When LuMg(110) [Pm-3m] on PbSe(110) [Fm-3m] is calculated with r2SCAN+rVV10, the d_min (film–substrate) is 2.55 Å.
We ran r2SCAN+rVV10+SOC on GeSc2Te4 (No. 160) and found that its V/N is 30 Å³/atom.
When a F_O center in barium hafnium oxide (Ba2HfO4) (No. 139) (site 4e at 0 0 0.16, in the growth that favours it most) is calculated with r2SCAN with HSE06 band edges, the defect formation energy at the valence band maximum (q = +1) is -3.53 eV and the defect formation energy at the valence band maximum (q = 0) is 1.32 eV.
When intermetallic Pt3RuNi4 (No. 25) is calculated with DFT (r2SCAN) (remark: doubtful), the E_form is 0.0 eV/atom.